Computed values

crystal; symmetry; case; functional; remark; result
SnS; Cmc21, orthorhombic; valence-band holes; r²SCAN + SOC; -; "Seebeck coefficient at 900 K (doping 1e+18 per cm³) 628 μV/K; Seebeck coefficient at 900 K (doping 1e+19 per cm³) 440 μV/K; Seebeck coefficient at 900 K (doping 1e+20 per cm³) 258 μV/K; Seebeck coefficient at 900 K (doping 1e+21 per cm³) 132 μV/K"
Ba2SrMoO6; I4/m, tetragonal; valence-band holes; HSE06 + SOC; -; "Seebeck coefficient at 900 K (doping 1e+18 per cm³) 883 μV/K; Seebeck coefficient at 900 K (doping 1e+19 per cm³) 685 μV/K; Seebeck coefficient at 900 K (doping 1e+20 per cm³) 487 μV/K; Seebeck coefficient at 900 K (doping 1e+21 per cm³) 289 μV/K"
cristobalite-like GeSe2; I-42d; holes; r²SCAN + SOC; -; "Seebeck coefficient at 900 K (doping 1e+18 per cm³) 752 μV/K; Seebeck coefficient at 900 K (doping 1e+19 per cm³) 554 μV/K; Seebeck coefficient at 900 K (doping 1e+20 per cm³) 362 μV/K; Seebeck coefficient at 900 K (doping 1e+21 per cm³) 187 μV/K"
CaZr4O9; C2/m, monoclinic; free carriers (electrons); HSE06 + SOC; -; "Seebeck coefficient at 900 K (doping 1e+18 per cm³) -641 μV/K; Seebeck coefficient at 900 K (doping 1e+19 per cm³) -443 μV/K; Seebeck coefficient at 900 K (doping 1e+20 per cm³) -245 μV/K; Seebeck coefficient at 900 K (doping 1e+21 per cm³) -57 μV/K"
Mg2CoH5; P4/nmm, tetragonal; valence-band holes; HSE06 + SOC; -; "Seebeck coefficient at 900 K (doping 1e+18 per cm³) 705 μV/K; Seebeck coefficient at 900 K (doping 1e+19 per cm³) 517 μV/K; Seebeck coefficient at 900 K (doping 1e+20 per cm³) 320 μV/K; Seebeck coefficient at 900 K (doping 1e+21 per cm³) 135 μV/K"
LuAlO3; Imma; electrons; r²SCAN + SOC; -; "Seebeck coefficient at 900 K (doping 1e+18 per cm³) -598 μV/K; Seebeck coefficient at 900 K (doping 1e+19 per cm³) -401 μV/K; Seebeck coefficient at 900 K (doping 1e+20 per cm³) -211 μV/K; Seebeck coefficient at 900 K (doping 1e+21 per cm³) -71 μV/K"
ordered SiTe0.5Se1.5; Cm, monoclinic; free carriers (electrons); HSE06 + SOC; -; "Seebeck coefficient at 900 K (doping 1e+18 per cm³) -590 μV/K; Seebeck coefficient at 900 K (doping 1e+19 per cm³) -393 μV/K; Seebeck coefficient at 900 K (doping 1e+20 per cm³) -208 μV/K; Seebeck coefficient at 900 K (doping 1e+21 per cm³) -88 μV/K"
K2ReH9; P-62m; electrons; HSE06 + SOC; -; "Seebeck coefficient at 900 K (doping 1e+18 per cm³) -821 μV/K; Seebeck coefficient at 900 K (doping 1e+19 per cm³) -622 μV/K; Seebeck coefficient at 900 K (doping 1e+20 per cm³) -424 μV/K; Seebeck coefficient at 900 K (doping 1e+21 per cm³) -222 μV/K"
SrMg2N2; P-3m1, trigonal; free carriers (electrons); HSE06 + SOC; -; "Seebeck coefficient at 900 K (doping 1e+18 per cm³) -613 μV/K; Seebeck coefficient at 900 K (doping 1e+19 per cm³) -419 μV/K; Seebeck coefficient at 900 K (doping 1e+20 per cm³) -250 μV/K; Seebeck coefficient at 900 K (doping 1e+21 per cm³) -111 μV/K"
Y2ScN3; P-3m1, trigonal; free carriers (electrons); HSE06 + SOC; -; "Seebeck coefficient at 900 K (doping 1e+18 per cm³) -567 μV/K; Seebeck coefficient at 900 K (doping 1e+19 per cm³) -393 μV/K; Seebeck coefficient at 900 K (doping 1e+20 per cm³) -204 μV/K; Seebeck coefficient at 900 K (doping 1e+21 per cm³) -67 μV/K"
AgAuS; P21/m; electrons; r²SCAN + SOC; The undoped crystal's own electrons and holes change the coefficient by 10 μV/K or more up to 10¹⁸ per cm³ at 600 K and up to 10¹⁹ at 900 K, and the second set's often at heavier doping and lower temperature too. Those values hang on the gap, and on giving electrons and holes the same relaxation time. r2SCAN usually makes a gap too narrow. HSE06 gives these bands a gap of 0.75 eV; "Seebeck coefficient at 900 K (doping 1e+18 per cm³) -136 μV/K; Seebeck coefficient at 900 K (doping 1e+19 per cm³) -214 μV/K; Seebeck coefficient at 900 K (doping 1e+20 per cm³) -98 μV/K"
LaSbF8; P21/m, monoclinic; free carriers (electrons); r²SCAN + SOC; -; "Seebeck coefficient at 900 K (doping 1e+18 per cm³) -641 μV/K; Seebeck coefficient at 900 K (doping 1e+19 per cm³) -443 μV/K; Seebeck coefficient at 900 K (doping 1e+20 per cm³) -250 μV/K; Seebeck coefficient at 900 K (doping 1e+21 per cm³) -81 μV/K"
Pt3Ge; I4/mcm, tetragonal; free carriers (electrons); r²SCAN + SOC; The undoped crystal's own electrons and holes change the coefficient by 10 μV/K or more up to 10²⁰ per cm³ at 300 K, up to 10²¹ at 600 K and up to 10²¹ at 900 K, and the second set's often at heavier doping and lower temperature too. Those values, of which some even have their sign reversed, hang on the overlap, and on giving electrons and holes the same relaxation time. HSE06 gives these bands no gap; "Seebeck coefficient at 900 K (doping 1e+18 per cm³) 18 μV/K; Seebeck coefficient at 900 K (doping 1e+19 per cm³) 17 μV/K; Seebeck coefficient at 900 K (doping 1e+20 per cm³) 12 μV/K; Seebeck coefficient at 900 K (doping 1e+21 per cm³) -38 μV/K"
Ba2SrTi2O7; I4/mmm, tetragonal; free carriers (electrons); HSE06 + SOC; -; "Seebeck coefficient at 900 K (doping 1e+18 per cm³) -641 μV/K; Seebeck coefficient at 900 K (doping 1e+19 per cm³) -443 μV/K; Seebeck coefficient at 900 K (doping 1e+20 per cm³) -248 μV/K; Seebeck coefficient at 900 K (doping 1e+21 per cm³) -77 μV/K"
ordered Hg0.25Cd0.75S; P-43m, cubic; valence-band holes; r²SCAN + SOC; The undoped crystal's own electrons and holes change the coefficient by 10 μV/K or more up to 10¹⁸ per cm³ at 900 K, and the second set's often at heavier doping and lower temperature too. Those values hang on the gap, and on giving electrons and holes the same relaxation time. r2SCAN usually makes a gap too narrow. HSE06 gives these bands a gap of 1.65 eV; "Seebeck coefficient at 900 K (doping 1e+18 per cm³) 714 μV/K; Seebeck coefficient at 900 K (doping 1e+19 per cm³) 540 μV/K; Seebeck coefficient at 900 K (doping 1e+20 per cm³) 343 μV/K; Seebeck coefficient at 900 K (doping 1e+21 per cm³) 160 μV/K"
CsAuTe; Pmma, orthorhombic; free carriers (electrons); r²SCAN + SOC; -; "Seebeck coefficient at 900 K (doping 1e+18 per cm³) -528 μV/K; Seebeck coefficient at 900 K (doping 1e+19 per cm³) -332 μV/K; Seebeck coefficient at 900 K (doping 1e+20 per cm³) -150 μV/K"
AgCuIn2Te2Se2; C2; electrons; r²SCAN + SOC; The undoped crystal's own electrons and holes change the coefficient by 10 μV/K or more up to 10¹⁸ per cm³ at 600 K and up to 10¹⁹ at 900 K, and the second set's often at heavier doping and lower temperature too. Those values hang on the gap, and on giving electrons and holes the same relaxation time. r2SCAN usually makes a gap too narrow. HSE06 gives these bands a gap of 0.65 eV; "Seebeck coefficient at 900 K (doping 1e+18 per cm³) -105 μV/K; Seebeck coefficient at 900 K (doping 1e+19 per cm³) -123 μV/K"
BaZnOSe; Cmcm, orthorhombic; free carriers (electrons); r²SCAN + SOC; -; "Seebeck coefficient at 900 K (doping 1e+18 per cm³) -560 μV/K; Seebeck coefficient at 900 K (doping 1e+19 per cm³) -364 μV/K; Seebeck coefficient at 900 K (doping 1e+20 per cm³) -182 μV/K"
MgS; R3m, rhombohedral; valence-band holes; r²SCAN + SOC; -; "Seebeck coefficient at 900 K (doping 1e+18 per cm³) 816 μV/K; Seebeck coefficient at 900 K (doping 1e+19 per cm³) 618 μV/K; Seebeck coefficient at 900 K (doping 1e+20 per cm³) 421 μV/K; Seebeck coefficient at 900 K (doping 1e+21 per cm³) 236 μV/K"
Y2(CN2)3; R-3c, rhombohedral; free carriers (electrons); r²SCAN + SOC; -; "Seebeck coefficient at 900 K (doping 1e+18 per cm³) -800 μV/K; Seebeck coefficient at 900 K (doping 1e+19 per cm³) -601 μV/K; Seebeck coefficient at 900 K (doping 1e+20 per cm³) -403 μV/K; Seebeck coefficient at 900 K (doping 1e+21 per cm³) -207 μV/K"
Sr2NH; R-3m, rhombohedral; free carriers (electrons); HSE06 + SOC; -; "Seebeck coefficient at 900 K (doping 1e+18 per cm³) -700 μV/K; Seebeck coefficient at 900 K (doping 1e+19 per cm³) -502 μV/K; Seebeck coefficient at 900 K (doping 1e+20 per cm³) -307 μV/K; Seebeck coefficient at 900 K (doping 1e+21 per cm³) -137 μV/K"
SmOBr; P4/nmm, tetragonal; free carriers (electrons); r²SCAN + SOC; -; "Seebeck coefficient at 900 K (doping 1e+18 per cm³) -765 μV/K; Seebeck coefficient at 900 K (doping 1e+19 per cm³) -567 μV/K; Seebeck coefficient at 900 K (doping 1e+20 per cm³) -374 μV/K; Seebeck coefficient at 900 K (doping 1e+21 per cm³) -200 μV/K"
Ag3AsS3; R3c; electrons; r²SCAN + SOC; -; "Seebeck coefficient at 900 K (doping 1e+18 per cm³) -698 μV/K; Seebeck coefficient at 900 K (doping 1e+19 per cm³) -501 μV/K; Seebeck coefficient at 900 K (doping 1e+20 per cm³) -306 μV/K; Seebeck coefficient at 900 K (doping 1e+21 per cm³) -126 μV/K"
Na2S5; Pnma, orthorhombic; valence-band holes; r²SCAN + SOC; -; "Seebeck coefficient at 900 K (doping 1e+18 per cm³) 766 μV/K; Seebeck coefficient at 900 K (doping 1e+19 per cm³) 567 μV/K; Seebeck coefficient at 900 K (doping 1e+20 per cm³) 369 μV/K; Seebeck coefficient at 900 K (doping 1e+21 per cm³) 177 μV/K"
palmierite-type Sr3V2O8; -; valence-band holes; r²SCAN + SOC; -; "Seebeck coefficient at 900 K (doping 1e+18 per cm³) 854 μV/K; Seebeck coefficient at 900 K (doping 1e+19 per cm³) 656 μV/K; Seebeck coefficient at 900 K (doping 1e+20 per cm³) 457 μV/K; Seebeck coefficient at 900 K (doping 1e+21 per cm³) 258 μV/K"
La3Mg2Sb3O14; R-3m, rhombohedral; valence-band holes; HSE06 + SOC; -; "Seebeck coefficient at 900 K (doping 1e+18 per cm³) 835 μV/K; Seebeck coefficient at 900 K (doping 1e+19 per cm³) 636 μV/K; Seebeck coefficient at 900 K (doping 1e+20 per cm³) 438 μV/K; Seebeck coefficient at 900 K (doping 1e+21 per cm³) 244 μV/K"
ordered Mg0.5Hg0.25Zn0.25S; I-42m, tetragonal; free carriers (electrons); r²SCAN + SOC; -; "Seebeck coefficient at 900 K (doping 1e+18 per cm³) -454 μV/K; Seebeck coefficient at 900 K (doping 1e+19 per cm³) -261 μV/K; Seebeck coefficient at 900 K (doping 1e+20 per cm³) -103 μV/K"
KCa4(BO3)3; Ama2, orthorhombic; valence-band holes; r²SCAN + SOC; The holes are so heavy that they may hop rather than move in bands, which the calculation assumes; "Seebeck coefficient at 900 K (doping 1e+18 per cm³) 765 μV/K; Seebeck coefficient at 900 K (doping 1e+19 per cm³) 567 μV/K; Seebeck coefficient at 900 K (doping 1e+20 per cm³) 368 μV/K; Seebeck coefficient at 900 K (doping 1e+21 per cm³) 166 μV/K"
Sr2WO5; C2/c, monoclinic; free carriers (electrons); r²SCAN + SOC; -; "Seebeck coefficient at 900 K (doping 1e+18 per cm³) -712 μV/K; Seebeck coefficient at 900 K (doping 1e+19 per cm³) -514 μV/K; Seebeck coefficient at 900 K (doping 1e+20 per cm³) -321 μV/K; Seebeck coefficient at 900 K (doping 1e+21 per cm³) -153 μV/K"
Cs2LiY(BH4)6; Fm-3, cubic; free carriers (electrons); HSE06 + SOC; -; "Seebeck coefficient at 900 K (doping 1e+18 per cm³) -784 μV/K; Seebeck coefficient at 900 K (doping 1e+19 per cm³) -586 μV/K; Seebeck coefficient at 900 K (doping 1e+20 per cm³) -387 μV/K; Seebeck coefficient at 900 K (doping 1e+21 per cm³) -190 μV/K"
SbTe; P-3m1, trigonal; free carriers (electrons); r²SCAN + SOC; The undoped crystal's own electrons and holes change the coefficient by 10 μV/K or more up to 10¹⁹ per cm³ at 300 K, up to 10²⁰ at 600 K and up to 10²⁰ at 900 K, and the second set's often at heavier doping and lower temperature too. Those values, of which some even have their sign reversed, hang on the overlap, and on giving electrons and holes the same relaxation time. r2SCAN can close a real gap. HSE06 gives these bands no gap; Seebeck coefficient at 900 K (doping 1e+21 per cm³) -97 μV/K
beta-MoGe2; I4/mmm, tetragonal; valence-band holes; HSE06 + SOC; -; "Seebeck coefficient at 900 K (doping 1e+18 per cm³) -15 μV/K; Seebeck coefficient at 900 K (doping 1e+19 per cm³) -15 μV/K; Seebeck coefficient at 900 K (doping 1e+20 per cm³) -10 μV/K; Seebeck coefficient at 900 K (doping 1e+21 per cm³) 28 μV/K"